Computed values

Ag₄SeTe (No. 99) was studied in SCAN+rVV10, where its volume of the unit cell equals 150.4 Å³ and its number of formula units Z equals 1.
copper manganese gallium oxide (Cu₂Mn₃GaO₈) (No. 96) was studied in r2SCAN+rVV10, where its volume of the unit cell (56 atoms) equals 566.7 Å³ and its volume per atom equals 10.12 Å³.
Within HSE06+D3, GaIS₃Zn₂ (No. 62) is found to have a volume of the unit cell (Z = 4) of 636.4 Å³.
manganese trifluoride (MnF₃) (No. 14) was studied in r2SCAN+U, where its volume of the unit cell (Z = 4) equals 203.2 Å³.
Within TPSS, TiRh intermetallic (No. 65) is found to have a volume of the unit cell of 117.3 Å³ and a number of formula units Z of 4.
Zr2NbCo2 (Immm) was studied in PBEsol, where its volume of the unit cell (Z = 2) equals 164.3 Å³.
Within PBE, titanium platinum silicide (TiPtSi₂) (No. 51) is found to have a volume of the unit cell (Z = 2) of 119.8 Å³.
PtSSe (No. 164) was studied in PBE+D3(BJ), where its volume of the unit cell (Z = 2) equals 111.1 Å³ and its volume per atom equals 18.52 Å³.
potassium iron arsenide (KFe₄As₄) (No. 65) was studied in r2SCAN+rVV10, where its volume of the unit cell (Z = 2) equals 409.1 Å³ and its volume per atom equals 22.73 Å³.
TlCl (Pm-3m) was studied in BLYP, where its volume of the unit cell (2 atoms) equals 64.88 Å³ and its volume per atom equals 32.44 Å³.
Mg₂CrPd₅ intermetallic (No. 55) was studied in r²SCAN, where its volume of the unit cell equals 243.5 Å³ and its number of atoms in the cell equals 16.
Within r2SCAN+rVV10, CdGa4As4S (R3m) is found to have a volume of the unit cell (hexagonal axes, Z = 3) of 688.2 Å³ and a volume per atom of 22.94 Å³.
CaAgIn intermetallic (No. 62) was studied in r²SCAN, where its volume of the unit cell (12 atoms) equals 294.6 Å³.
CsCl-type FeTi was studied in LAK, where its volume of the unit cell (2 atoms) equals 29.62 Å³ and its volume per atom equals 14.81 Å³.
strontium dicarbide-I was studied in PBE, where its volume of the unit cell (Z = 2) equals 115.7 Å³.
Within HSE06, calcium hafnium zirconium phosphide (Ca₂HfZrP₄) (No. 10) is found to have a volume of the unit cell of 168.3 Å³ and a number of formula units Z of 1.
Within vdW-DF-cx, RhGe (Pnma) is found to have a volume of the unit cell (Z = 4) of 119.4 Å³.
YScRu₃Ni intermetallic (No. 160) was studied in MACE-MPA-0 (machine-learned potential), where its volume of the unit cell (hexagonal axes) equals 301.0 Å³, its number of formula units Z equals 3 and its volume per atom equals 16.72 Å³.
Within r²SCAN, Ba2YInSe5 (Cmc21) is found to have a volume of the unit cell (Z = 4) of 1095 Å³.
Within PBEsol, NaBiSSe (R3m) is found to have a volume of the unit cell (hexagonal axes) of 298.3 Å³, a number of atoms in the cell of 12 and a volume per atom of 24.86 Å³.
Pt₂PbGa₂ intermetallic (No. 194) was studied in r2SCAN+rVV10, where its volume of the unit cell equals 191.2 Å³ and its number of formula units Z equals 2.
Within PBEsol, RhPdAu7 (Imm2) is found to have a volume of the unit cell (Z = 2) of 293.1 Å³.
Within r²SCAN, barium zinc sulfide (BaZn₂S₃) (No. 9) is found to have a volume of the unit cell of 2241 Å³ and a number of formula units Z of 16.
Within LAK, CN₂Ta₃ (No. 155) is found to have a volume of the unit cell (hexagonal axes) of 203.0 Å³ and a number of formula units Z of 3.